DFT results

SrGaAlS4 (space group P4/nbm, No. 125), Li_Sr; r²SCAN with HSE06 band edges (remark: further charges may be stable); zero-phonon transition energy for electron capture by the q = 0 defect: 2.99 eV; relaxation energy for electron capture in charge state 0: 0.58 eV; average phonon energy ⟨ħω⟩ for electron trapping at a defect of charge 0: 34 meV; Huang–Rhys factor S (lower bound, electron capture, q = 0): 16.9; classical barrier height E_b for radiationless electron capture at defect charge 0: 2.49 eV; photoluminescence peak energy for radiative recombination of a conduction-band electron with the defect in charge state 0: 2.41 eV
BaGa(BO3)F2 (space group P63/m), N on O's site; r²SCAN with HSE06 band edges (remark: further charges may be stable); zero-phonon transition energy for electron capture by the q = 0 defect: 4.02 eV; relaxation energy for electron capture in charge state 0: 1.50 eV; average phonon energy ⟨ħω⟩ for electron trapping at a defect of charge 0: 80 meV; Huang–Rhys factor S (lower bound, electron capture, q = 0): 18.8; classical barrier height E_b for radiationless electron capture at defect charge 0: 1.06 eV; photoluminescence peak energy for radiative recombination of a conduction-band electron with the defect in charge state 0: 2.52 eV